{"compound": "MoNb", "space_group": "Pm-3m", "method": "DFT (r2SCAN)", "remark": "doubtful: it includes the strain energy of another functional's geometry", "mixing energy relative to Mo and Nb in the Im-3m structure [meV/atom]": -132.9}
{"compound": "Cu2NaSi", "space_group": "R-3m", "method": "DFT (r2SCAN)", "calculated Eg [eV]": 0.00}
{"compound": "Bi2Cd2LiRb", "space_group": "P-3m1", "method": "DFT (PBEsol)", "magnetic moment per atom [μ_B/atom]": 0.00}
{"compound": "TiFeF6", "space_group": "R-3", "method": "r2SCAN+rVV10", "calculated Eg [eV]": 0.17}
{"compound": "KLaTiO4", "space_group": "P4/nmm", "method": "DFT (PBEsol)", "static εr": 25.3}
{"compound": "hexagonal WSi2", "method": "DFT (PBEsol)", "lowest zone-center optical phonon frequency (negative if imaginary) [1/cm]": 154.5}
{"compound": "GaCuMg", "space_group": "Imma", "method": "DFT (r2SCAN)", "enthalpy of formation [eV/atom]": -0.20}
{"compound": "ThOF2", "space_group": "P63/mmc", "method": "DFT (r2SCAN)", "crystallographic density Dx [g/cm^3]": 9.14, "cohesive energy per atom [eV/atom]": 6.98, "experiment": "ThOF2 (phase not stated): density 9.1 g/cm³"}
{"compound": "TaLaKRbO5", "space_group": "P4/nmm", "method": "DFT (r2SCAN)", "crystallographic density Dx [g/cm^3]": 5.54, "cohesive energy per atom [eV/atom]": 6.03}
{"compound": "ZrTa2Mo", "space_group": "Fm-3m", "method": "PBEsol with the coupling to phonons", "Sommerfeld coefficient [mJ/(mol K²)]": 29.63}
{"compound": "SrAg3Cs4F12", "space_group": "Im-3", "method": "DFT (PBE)", "crystallographic density Dx [g/cm^3]": 4.89, "energy above the convex hull of competing phases [meV/atom]": 31, "cohesive energy per atom [eV/atom]": 3.53}
{"compound": "NiLi2F5", "space_group": "Cm", "method": "r2SCAN+U", "crystallographic density Dx [g/cm^3]": 3.40}
{"compound": "BeK4As2", "space_group": "R-3m", "method": "DFT (r2SCAN)", "enthalpy of formation [eV/atom]": -0.56}
{"compound": "Hg2CNCl", "space_group": "P4/nmm", "method": "r2SCAN+rVV10", "calculated Eg [eV]": 2.18}
{"compound": "CSi3", "space_group": "Pm", "system": "neutral interstitial O, in the carbon-rich limit, using a cell of 24 atoms", "method": "RPBE", "remark": "doubtful: it includes the strain energy of another functional's geometry", "defect formation enthalpy ΔHf [eV]": -2.65}
{"compound": "Mo2NbTa", "space_group": "P2/m", "method": "DFT (PBEsol)", "DOS within ~0.2 eV of EF [states/eV per atom]": 0.642, "mean Fermi speed [10⁵ m/s]": 6.198, "VRH shear modulus G [GPa]": 79.87, "polycrystalline Young's modulus (Hill) [GPa]": 215.4, "ħω_p (directional average) [eV]": 7.796, "direction-averaged resistivity scaling figure of merit (ρ0λ) [10⁻¹⁶ Ω m²]": 6.901}